First-principles data

Formula; Symmetry; Method; 44 component of the elastic stiffness tensor in Voigt notation [GPa]; 55 component of the elastic stiffness tensor in Voigt notation [GPa]; 66 component of the elastic stiffness tensor in Voigt notation [GPa]; 15 component of the elastic stiffness tensor in Voigt notation [GPa]; 25 component of the elastic stiffness tensor in Voigt notation [GPa]; 35 component of the elastic stiffness tensor in Voigt notation [GPa]
RuTeSe; P2_1/c, monoclinic; DFT-r2SCAN; 73.9; 60.5; 86.5; 14.8; -3.3; -3.9